Computed values

Compound, Symmetry, Theory, Result
CuBe2BS4, Pmn21, r2SCAN meta-GGA, unit-cell volume (Z = 2) 228.6 Å³
GeSnSi2O8, P2/m, r2SCAN meta-GGA, volume of the unit cell 110.1 Å³; number of formula units Z 1; volume per atom 9.173 Å³
BeCdSn2P4, I-4, r2SCAN meta-GGA, volume of the unit cell (Z = 2) 360.7 Å³
KBeAs, P-6m2, HSE06 hybrid DFT, unit cell volume 68.09 Å³; number of atoms in the cell 3
KNaCa3Co8Ge8, I4mm, r2SCAN+rVV10, unit-cell volume (Z = 2) 721.6 Å³
Ba2ZrTiO6, Fm-3m, PET-OMAD-S (machine-learned potential), cell volume V 541.2 Å³; number of formula units Z 4
niobium (Nb), Im-3m, DFT (PBEsol), unit-cell volume (2 atoms) 34.95 Å³
sodium lanthanum titanate (NaLaTi2O6), R3, r2SCAN meta-GGA, volume of the conventional unit cell (hexagonal axes) 346.8 Å³; number of formula units Z 3
CaLaAg4Ge4, C2/m, PET-OMAD-S (machine-learned potential), unit cell volume (20 atoms) 400.2 Å³; volume per atom 20.01 Å³
CsBaPoF, P4/nmm, r2SCAN meta-GGA, unit-cell volume (8 atoms) 286.8 Å³; volume per atom 35.85 Å³
Hg2GeTe2Se2, C2, r2SCAN+rVV10, cell volume V (14 atoms) 415.1 Å³; volume per atom 29.65 Å³
SrCoO2, Pnma, r2SCAN+U, cell volume (Z = 4) 219.8 Å³; volume per atom 13.74 Å³
HfPtSi, F-43m, PET-OMAD-S (machine-learned potential), volume of the conventional unit cell 220.4 Å³; number of formula units Z 4
Fe4Pd6ZnAg, I4/mmm, DFT (PBEsol), unit cell volume (24 atoms) 329.2 Å³; volume per atom 13.72 Å³
zinc tin phosphide (ZnSnP2), Cm, r2SCAN meta-GGA, cell volume V 542.6 Å³; number of formula units Z 6; volume per atom 22.61 Å³
MgZr3N, Pmmm, r2SCAN meta-GGA, volume of the unit cell (5 atoms) 95.66 Å³
magnesium boron nitride (Mg3BN3), P63/mmc, rVV10, volume of the unit cell 177.2 Å³; number of formula units Z 2; volume per atom 12.66 Å³
nickel monophosphide (NiP), Pbca, r2SCAN meta-GGA, cell volume (16 atoms) 200.0 Å³; volume per atom 12.50 Å³
Mn4Co3Ni, I4/mmm, MEAM (force field), unit-cell volume 182.6 Å³; number of formula units Z 2
fluorite-type LuH2, Fm-3m, HSE06 hybrid DFT, unit cell volume (12 atoms) 126.9 Å³; volume per atom 10.57 Å³
Pb6SSe5, C2/m, HSE06 hybrid DFT, conventional cell volume 694.1 Å³; number of atoms in the cell 24
ReFe2Be20, Fd-3m, r2SCAN meta-GGA, cell volume 1592 Å³; number of formula units Z 8; volume per atom 8.650 Å³
CdZn2STe2, C222, HSE06 hybrid DFT, unit-cell volume (Z = 2) 298.4 Å³
Ni21In2P6, Fm-3m, DFT (PBE), unit cell volume 1364 Å³; number of atoms in the cell 116